Simulation summary

Crystal	Space group	Theory	Unit cell volume [Å³]	Number of atoms in the cell	Volume per atom [Å³]
MgPd2Al	P4/mmm	r2SCAN meta-GGA	60.00	4	15.00